Computed values

Q: What does r2SCAN give for CaScPd6 (space group P4/mmm)?
A: The interband part of Im ε(ω) at a photon energy of 0.5 eV is 23, the interband part of Im ε(ω) at a photon energy of 0.75 eV is 8.7, the interband part of Im ε(ω) at a photon energy of 1 eV is 20, the interband part of Im ε(ω) at a photon energy of 1.25 eV is 17, the interband part of Im ε(ω) at a photon energy of 1.5 eV is 16 and the interband part of Im ε(ω) at a photon energy of 2 eV is 18.

Q: What does r2SCAN with HSE06 band edges give for a Ca vacancy defect in two-layer pseudowollastonite (CaSiO3) (space group C2/c) (site 4c at 0.25 0.25 0) (remark: further charges may be stable)?
A: The emission FWHM at 300 K for electron capture in charge state -1 is 0.86 eV.

Task: estimate the r2SCAN with HSE06 band edges result for the P self-interstitial in InAl2P3 (space group Cc) (in the growth that favours it most) (remark: further charges may be stable).
Answer: formation energy with the Fermi level at midgap 3.31 eV

Q: What does r2SCAN give for La3Au2 (space group P4/mbm)?
A: The spectral width of the hyperbolic regime is 0.00 eV and the absorptive part ε_2 of the interband dielectric function averaged from 800 to 2500 nm is 55.

Task: estimate the PET-OMAD-S (machine-learned potential) result for In3AuP4 (space group I-42m).
Answer: lowest Γ-point phonon frequency excluding acoustic modes (imaginary reported as negative) 51.48 cm-1

Q: What does HSE06 give for C16H12Cl2CoN8 (space group P-1)?
A: The calculated E_g (direct) is 3.64 eV.

Q: What does r2SCAN give for YBiO4 (space group P2_1/c) (at 300 K)?
A: The lattice contribution to the thermal conductivity parallel to a is 2.0 W/mK, the lattice thermal conductivity along the b axis is 2.8 W/mK and the κ_L,c is 3.3 W/mK.

Q: What does r2SCAN+rVV10 with HSE06 band edges give for I-42d ZnSiAs2(110) on P41212 MgAs4(100)?
A: The valence band offset ΔE_v (positive if lower in MgAs4) is -0.291 eV and the conduction band offset ΔE_c (positive if lower in MgAs4) is 0.000303 eV.